Q: What does r²SCAN+rVV10 give for orthorhombic ScZr4Mg intermetallic (Cmmm)?
A: The unit cell volume (12 atoms) is 277.8 Å³ and the volume per atom is 23.15 Å³.

Q: What does r²SCAN+D4 give for tetragonal Cd2SiTe4 (I-42m)?
A: The unit cell volume is 479.2 Å³ and the number of atoms in the cell is 14.

Q: What does LDA give for monoclinic In2Ga4As5P (Cm)?
A: The volume of the conventional unit cell (Z = 2) is 570.5 Å³.

Q: What does r²SCAN give for half-Heusler lanthanum platinum bismuthide (F-43m)?
A: The unit cell volume (Z = 4) is 333.9 Å³.